Simulation summary

compound  space group  functional  σ_abs/V for a small spherical nanoparticle in water at λ = 400–700 nm [μm²/μm³]  σ_abs/V for a small spherical nanoparticle in water at λ = 700–1350 nm [μm²/μm³]
LaRuAl4  Pmma  r2SCAN  14  4.4
Sc3CS2  C2/m  r2SCAN  9.4  18
TaPd9Al2  P4/mmm  r2SCAN  11  2.7
OsO2  P42/mnm  r2SCAN  39  6.0
Pt2AgAu  R-3m  r2SCAN  19  4.0
Sr2CuAl  R3m  r²SCAN+rVV10  58  7.1
Mo2Ni9Zn  P4/mmm  r2SCAN  8.9  2.4
Ca3LaTe4  I4/mmm  r²SCAN+rVV10  2.2  13
Ca3Pd4P4  Pmmm  r2SCAN  19  9.2
ScCo2Si3  C2/m  r2SCAN  12  5.3
La3Cu8Zn  P3m1  r2SCAN  18  4.1
ordered Zr2.5Ti2.5Ge3  Amm2  r2SCAN  14  4.7